WC gives rutile-type O$_{2}$Si a volume of the unit cell (6 atoms) of 47.46 Å³. PET-MAD-S 1.6 (machine-learned potential) gives ordered InP$_{0.5}$As$_{0.25}$Sb$_{0.25}$ (Cm) a cell volume (16 atoms) of 456.3 Å³ and a volume per atom of 28.52 Å³.